According to vdW-DF2, PdCoO$_2$ delafossite has a unit cell volume (hexagonal axes, 12 atoms) of 136.5 Å³.
At the HSE06+D3 level, HgCd$_4$S$_5$ in R3m, No. 160 shows a unit cell volume (hexagonal axes) of 737.4 Å³, a number of atoms in the cell of 30 and a volume per atom of 24.58 Å³.
According to PET-MAD-S 1.6 (machine-learned potential), Ca$_2$PoTe in P4/mmm, No. 123 has a unit cell volume of 134.3 Å³, a number of atoms in the cell of 4 and a volume per atom of 33.57 Å³.
At the DFT (r2SCAN) level, CaV$_4$S$_8$ in F-43m, No. 216 shows a unit cell volume (Z = 4) of 1029 Å³.
According to DFT (PBEsol), CuPtF$_6$ in R-3, No. 148 has a unit cell volume (hexagonal axes) of 294.6 Å³ and a number of atoms in the cell of 24.
At the DFT (PBEsol) level, PdAl$_2$ in P-62m, No. 189 shows a unit cell volume (Z = 3) of 134.6 Å³.
According to LAK, CsNO3 in P31 has a unit cell volume (Z = 9) of 769.9 Å³.
According to MS0, In$_2$Ga$_3$P$_3$Te$_3$ in Pmm2, No. 25 has a unit cell volume (11 atoms) of 294.8 Å³.
According to hybrid DFT (HSE06), AgHg$_2$GaTe$_4$ in I-42m, No. 121 has a unit cell volume (16 atoms) of 529.3 Å³ and a volume per atom of 33.08 Å³.
According to AM05, La3S4 in I-43d has a unit cell volume of 640.6 Å³ and a number of atoms in the cell of 28.
According to DFT (r2SCAN), KAg3TiTe4 in P-43m has a unit cell volume of 310.7 Å³, a number of atoms in the cell of 9 and a volume per atom of 34.52 Å³.
At the vdW-DF3-opt2 level, NaAlGe in P4/nmm, No. 129 shows a unit cell volume (6 atoms) of 127.0 Å³.
At the DFT (r2SCAN) level, ZrTi$_2$Ga$_4$ in I4/mmm, No. 139 shows a unit cell volume of 231.4 Å³ and a number of formula units Z of 2.
According to PBE+D3(BJ), HfMoS4 in P-6m2 has a unit cell volume of 115.1 Å³ and a number of atoms in the cell of 6.
According to DFT (r2SCAN), AlPS4 in P-42c has a unit cell volume of 307.1 Å³ and a number of formula units Z of 2.
At the r2SCAN+rVV10 level, As in Cmce, No. 64 (remark: doubtful: it relaxed to a cell whose proportions differ from the given one's by over 8%) shows a unit cell volume of 188.8 Å³, a number of atoms in the cell of 8 and a volume per atom of 23.60 Å³.
At the DFT (PBEsol) level, Ba$_2$Pb$_2$As$_2$O in I4/mmm, No. 139 shows a unit cell volume of 395.8 Å³, a number of atoms in the cell of 14 and a volume per atom of 28.27 Å³.
According to DFT (r2SCAN), TiFeGa in Pnma, No. 62 has a unit cell volume (12 atoms) of 172.7 Å³.
At the SevenNet-l3i5 (machine-learned potential) level, In$_5$Br$_4$I in C2/m, No. 12 shows a unit cell volume of 796.6 Å³, a number of formula units Z of 2 and a volume per atom of 39.83 Å³.
At the PET-OMAD-S (machine-learned potential) level, NbWO$_4$ in Cmmm, No. 65 shows a unit cell volume of 135.9 Å³, a number of atoms in the cell of 12 and a volume per atom of 11.32 Å³.
At the hybrid DFT (HSE06) level, ZrPd$_5$Ga in P4/mmm, No. 123 shows a unit cell volume of 112.5 Å³ and a number of atoms in the cell of 7.
At the DFT (PBEsol) level, Mn$_3$N$_2$ in I4/mmm, No. 139 shows a unit cell volume (Z = 2) of 92.77 Å³ and a volume per atom of 9.277 Å³.
At the hybrid DFT (HSE06) level, MgHgTe2 in P-4m2 shows a unit cell volume (4 atoms) of 138.1 Å³.
At the DFT (PBEsol) level, GeSiC2 in P-4m2 shows a unit cell volume of 44.37 Å³ and a number of formula units Z of 1.